Simulation summary

Within PBE+U, Na3AgMnO3 (Cc, no. 9) is found to have a unit cell volume (32 atoms) of 541.4 Å³.
Ti3AlN4 (Pm-3m, no. 221) was studied in PET-OMat-S (machine-learned potential), where its unit cell volume (8 atoms) equals 75.33 Å³.
face-centered cubic elemental tantalum was studied in DFT-PBEsol, where its unit cell volume (4 atoms) equals 73.06 Å³.
Ti4CoCu3 (Pmm2, no. 25) was studied in DFT-r2SCAN, where its unit cell volume equals 111.1 Å³ and its number of formula units Z equals 1.
Ag2PtIn (P4/mmm, no. 123) was studied in DFT-r2SCAN, where its unit cell volume (Z = 1) equals 69.72 Å³.
Within r2SCAN+rVV10, CuBiO2 (Pma2) is found to have a unit cell volume (Z = 2) of 130.3 Å³ and a volume per atom of 16.29 Å³.
Ti5Ni3 (I4/mcm, no. 140) was studied in DFT-r2SCAN, where its unit cell volume equals 458.2 Å³ and its number of formula units Z equals 4.
ordered Hf0.5Zr0.5SSe (P3m1, no. 156) was studied in PBE+D3(BJ), where its unit cell volume equals 137.8 Å³ and its number of atoms in the cell equals 6.
Within DFT-r2SCAN, Li4Mn3VS8 (R-3m, no. 166) is found to have a unit cell volume (hexagonal axes, Z = 3) of 778.6 Å³.
Within DFT-PBE, CCOC (I4/mmm, no. 139) is found to have a unit cell volume of 232.9 Å³, a number of formula units Z of 2 and a volume per atom of 16.64 Å³.
Within r2SCAN+D3(BJ), WMoS2Se2 (P3m1, no. 156) is found to have a unit cell volume of 114.7 Å³, a number of formula units Z of 1 and a volume per atom of 19.12 Å³.
Within BEEF-vdW, Nb3Au (Pm-3n) is found to have a unit cell volume (8 atoms) of 144.8 Å³ and a volume per atom of 18.10 Å³.
MgLa2HfO6 (C2/m, no. 12) was studied in r2SCAN+D3(BJ)-ATM, where its unit cell volume equals 260.2 Å³ and its number of atoms in the cell equals 20.
CsAg (Fm-3m, no. 225) was studied in DFT-r2SCAN, where its unit cell volume equals 439.1 Å³ and its number of atoms in the cell equals 8.
Within DFT-r2SCAN, Ta3Mo2Au (P4/mmm) is found to have a unit cell volume (6 atoms) of 102.3 Å³.
CsCoPuCl6 (C2, no. 5) was studied in r2SCAN+U, where its unit cell volume equals 622.1 Å³ and its number of atoms in the cell equals 18.
SrNi2B2O7 (C2, no. 5) was studied in PBE+U, where its unit cell volume equals 357.8 Å³ and its number of atoms in the cell equals 24.
AgCuCoSn (F-43m, no. 216) was studied in DFT-PBEsol, where its unit cell volume equals 235.0 Å³ and its number of atoms in the cell equals 16.
Within DFT-PBEsol, BaSrLaCa3 (I4/mmm, no. 139) is found to have a unit cell volume of 1051 Å³, a number of atoms in the cell of 24 and a volume per atom of 43.81 Å³.
SrCaF4 (P4/mmm) was studied in DFT (LDA), where its unit cell volume equals 82.86 Å³ and its number of formula units Z equals 1.
Within DFT-r2SCAN, HfO2 (C2/m) is found to have a unit cell volume (24 atoms) of 347.8 Å³ and a volume per atom of 14.49 Å³.
La2Zn3Ag5 (C2, no. 5) was studied in DFT-r2SCAN, where its unit cell volume equals 428.1 Å³, its number of formula units Z equals 2 and its volume per atom equals 21.41 Å³.
Within DFT-r2SCAN, Ag2V3SbS6 (Amm2, no. 38) is found to have a unit cell volume (24 atoms) of 426.5 Å³ and a volume per atom of 17.77 Å³.
Within PET-OMat-S (machine-learned potential), Ti2Mo5CrN8 (P3m1, no. 156) is found to have a unit cell volume (Z = 1) of 156.2 Å³.